Computed values

With r2SCAN, we obtain for PbMo6S8 [R-3] a volume of the conventional unit cell (hexagonal axes, 45 atoms) of 867.1 Å³.

With MS1, we obtain for Sr2MoWO6 [C2/m] (remark: doubtful) a cell volume of 255.8 Å³, a number of formula units Z of 2 and a volume per atom of 12.79 Å³.

With r2SCAN+rVV10, we obtain for BiRhS [P213] a conventional cell volume of 233.4 Å³ and a number of formula units Z of 4.

With MS1, we obtain for Sc4GaN5 [I4/m] a cell volume V of 225.0 Å³ and a number of formula units Z of 2.

Calculations on Rh4Pd5Ge [P4/m] with r2SCAN yield a unit cell volume (Z = 1) of 143.4 Å³ and a volume per atom of 14.34 Å³.

With PBEsol, we obtain for La2RhPdB2N2 [C2] (remark: doubtful: it relaxed to a cell whose proportions differ from the given one's by over 8%) a unit cell volume of 665.8 Å³ and a number of formula units Z of 6.

With HSE06, we obtain for Sr4CoAu [P4/mmm] (remark: doubtful) a unit cell volume of 239.1 Å³ and a number of formula units Z of 1.

With r2SCAN, we obtain for Ti4CoC2 [Cmcm] a conventional cell volume of 343.6 Å³ and a number of formula units Z of 4.

With SevenNet-0 (machine-learned potential), we obtain for Pb2ZrTiO6 [Amm2] a cell volume V (20 atoms) of 289.6 Å³ and a volume per atom of 14.48 Å³.

Calculations on Y2GaAl4Si [Amm2] with HSE06 yield a volume of the conventional unit cell of 303.8 Å³, a number of formula units Z of 2 and a volume per atom of 18.99 Å³.

With MACE-MPA-0 (machine-learned potential), we obtain for NbP [P63/mmc] a volume of the unit cell (8 atoms) of 124.6 Å³.

With r2SCAN+rVV10, we obtain for Rb2NaVCl6 [Fm-3m] a volume of the conventional unit cell of 1029 Å³ and a number of atoms in the cell of 40.

Calculations on SiBr2Cl2 [P21/c] with r2SCAN+rVV10 yield a unit cell volume (20 atoms) of 611.0 Å³ and a volume per atom of 30.55 Å³.

With r2SCAN, we obtain for Ti3Os4Si [Im-3m] a conventional cell volume (16 atoms) of 225.0 Å³ and a volume per atom of 14.06 Å³.

With vdW-DF2, we obtain for cubic K2TeCl6 [Fm-3m] a cell volume of 1107 Å³, a number of atoms in the cell of 36 and a volume per atom of 30.75 Å³.

With r2SCAN, we obtain for NaRhS2 [R-3m] a unit-cell volume (hexagonal axes) of 210.7 Å³, a number of formula units Z of 3 and a volume per atom of 17.56 Å³.

With r2SCAN, we obtain for VMnRuRh [F-43m] a unit cell volume of 217.9 Å³, a number of formula units Z of 4 and a volume per atom of 13.62 Å³.

Calculations on InGaAlAs3 [I4mm] with PET-MAD-S 1.6 (machine-learned potential) yield a cell volume V (Z = 2) of 259.5 Å³ and a volume per atom of 21.62 Å³.

With AM05, we obtain for RbTlSnF6 [P3m1] a cell volume V of 161.4 Å³ and a number of atoms in the cell of 9.

With r2SCAN, we obtain for perovskite-type ErRh3B a volume of the unit cell (Z = 1) of 71.60 Å³.

With r2SCAN, we obtain for Pb2GaTaO6 [R3] a cell volume (hexagonal axes, 30 atoms) of 378.9 Å³.

With r2SCAN+rVV10, we obtain for Mg2Ga2PN5 [P21] a unit-cell volume (Z = 2) of 220.6 Å³.

With r2SCANh, we obtain for triclinic WO3 a volume of the unit cell (32 atoms) of 427.2 Å³ and a volume per atom of 13.35 Å³.

With EAM (force field), we obtain for PtPdCoNi3 [R3m] a unit cell volume (hexagonal axes, 18 atoms) of 219.0 Å³.